First-principles data

compound  symmetry  method  remark  result
B3Al5As3P5  #160  r²SCAN  -  unit cell volume (hexagonal axes) 865.0 Å³; number of formula units Z 3
Ta6Cr3Mn3C2  Imm2  PBE  -  unit cell volume (56 atoms) 752.6 Å³; volume per atom 13.44 Å³
CrEuO3  #62  r²SCAN+U  -  unit cell volume (20 atoms) 224.2 Å³
CuCrO4  Cmcm  r²SCAN+rVV10  -  unit cell volume 273.4 Å³; number of atoms in the cell 24
CuPSe  #62  r²SCAN  -  unit cell volume (Z = 4) 232.0 Å³
YMoN2  Pnma  r²SCAN  -  unit cell volume (Z = 4) 191.8 Å³
TaSc4P3N2  #44  r²SCAN  -  unit cell volume 305.2 Å³; number of atoms in the cell 20; volume per atom 15.26 Å³
AlTiCo10  #44  r²SCAN  doubtful  unit cell volume 270.4 Å³; number of formula units Z 2
MoTiC2  #166  PBEsol  -  unit cell volume (hexagonal axes, 12 atoms) 119.7 Å³
PtIrMo4Nb2  #6  PET-OMAD-S (machine-learned potential)  -  unit cell volume (8 atoms) 125.5 Å³
Ba2S  #164  r²SCAN  -  unit cell volume 139.0 Å³; number of atoms in the cell 3
Y4PAsSb2  #10  PET-OMAD-S (machine-learned potential)  -  unit cell volume 204.6 Å³; number of formula units Z 1; volume per atom 25.58 Å³